DFT results

Formula; Space group; Method; Real part of the dielectric constant at a wavelength of 633 nm; Imaginary permittivity ε″ at 633 nm
YNi3B2; P6/mmm; DFT (r2SCAN); -4.7; 13
HfAu6Zn5; P2/m; DFT (r2SCAN); -14; 23
hexagonal Ba-Mg-Au compound Ba₂Mg₆Au₃; P-62m, No. 189; DFT (r2SCAN); -14; 9.2
breithauptite (nickel antimonide); -; DFT (r2SCAN); -6.2; 15
tetragonal Ti-Ag compound TiAg₂; P4/nmm, No. 129; DFT (r2SCAN); -8.7; 30
orthorhombic yttrium magnesium silicide (YMgSi₃); Cmcm, No. 63; DFT (r2SCAN); -8.2; 20
tetragonal zirconium platinum copper silicide (ZrPtCuSi₂); I-4m2, No. 119; DFT (r2SCAN); 9.5; 22
orthorhombic hafnium zirconium copper silicide (HfZrCuSi₄); Cmcm, No. 63; DFT (r2SCAN); 6.2; 24